Computed values

Compound; Space group; System; Method; Result
Gd2PtAl4Ge2; I4/mmm; 155Gd Mössbauer spectrum; r²SCAN; "Gd isomer shift relative to the SmPd3 source 0.57 mm/s; Gd Mössbauer quadrupole coupling constant e²qQ 1.24 mm/s; zz component of the Gd electric-field-gradient tensor in its principal axis system 2.83 ×10²¹ V/m²; asymmetry parameter of the electric field gradient at Gd 0.07"
GaCdGd; P-62m; gadolinium-155 Mössbauer spectra; r²SCAN; "Gd isomer shift relative to the SmPd3 source 0.46 mm/s; asymmetry parameter of the electric field gradient at Gd 0.78"
GdLaS2; R-3m; gadolinium-155 Mössbauer spectra; r²SCAN; "Gd isomer shift relative to the SmPd3 source 0.69 mm/s; Gd Mössbauer quadrupole coupling constant e²qQ 0.53 mm/s; zz component of the Gd electric-field-gradient tensor in its principal axis system 1.21 ×10²¹ V/m²; asymmetry parameter of the electric field gradient at Gd 0.23"
SnGdGe; Cmcm; gadolinium-155 Mössbauer spectra; r²SCAN; "Gd isomer shift relative to the SmPd3 source 0.58 mm/s; Gd Mössbauer quadrupole coupling constant e²qQ -1.49 mm/s; zz component of the Gd electric-field-gradient tensor in its principal axis system -3.39 ×10²¹ V/m²; asymmetry parameter of the electric field gradient at Gd 0.84"